DFT results

BaMg2Sb2 (P-3m1) was studied in PBE+D3, where its volume of the conventional unit cell equals 161.0 Å³ and its number of atoms in the cell equals 5.
YLu5Ru4Ni2 (I4/mmm) was studied in r2SCAN+rVV10, where its volume of the conventional unit cell (24 atoms) equals 431.0 Å³ and its volume per atom equals 17.96 Å³.
NiB4 (R-3m) was studied in HSE, where its volume of the conventional unit cell (hexagonal axes) equals 107.8 Å³, its number of atoms in the cell equals 15 and its volume per atom equals 7.190 Å³.
Within r²SCAN, Pa4VS5 (R-3m) is found to have a volume of the conventional unit cell (hexagonal axes, Z = 3) of 602.7 Å³.
Within r²SCAN, Pt2AgGa (P4/mmm) is found to have a volume of the conventional unit cell (Z = 1) of 61.69 Å³.
Within r²SCAN, YZrO2N (P-3m1) is found to have a volume of the conventional unit cell (Z = 2) of 127.8 Å³.
aluminum monotelluride (AlTe) (R-3m) was studied in PET-OMat-S+D3(BJ) (machine-learned potential), where its volume of the conventional unit cell (hexagonal axes, Z = 6) equals 366.4 Å³ and its volume per atom equals 30.54 Å³.
Pb3ZrTi2O9 (P4/mmm) was studied in GGA-PBEsol, where its volume of the conventional unit cell equals 192.1 Å³ and its number of formula units Z equals 1.
Tl3BeCl5 (I4/mcm) was studied in r2SCAN+rVV10, where its volume of the conventional unit cell (Z = 4) equals 939.6 Å³.
CdInAsS (Pmn2_1) was studied in r²SCAN, where its volume of the conventional unit cell equals 215.5 Å³ and its number of formula units Z equals 2.
ScHf6N9 (C2/m) was studied in r²SCAN, where its volume of the conventional unit cell equals 378.6 Å³ and its number of formula units Z equals 2.
Within GGA-PBEsol, Sb (Im-3m) (remark: doubtful) is found to have a volume of the conventional unit cell of 51.70 Å³, a number of atoms in the cell of 2 and a volume per atom of 25.85 Å³.
Within r2SCAN+rVV10, cesium metaphosphate (CsPO3) (P2_1/c) is found to have a volume of the conventional unit cell (Z = 4) of 361.2 Å³.
K2NiF4-type Ca2SiO4 (I4/mmm) was studied in PBEsol+U, where its volume of the conventional unit cell (14 atoms) equals 147.2 Å³ and its volume per atom equals 10.52 Å³.
Within LDA, cubic strontium hafnate (Pm-3m) is found to have a volume of the conventional unit cell (Z = 1) of 67.25 Å³.
Within GGA-PBEsol, KAuO2 (Cmcm) is found to have a volume of the conventional unit cell (16 atoms) of 307.4 Å³.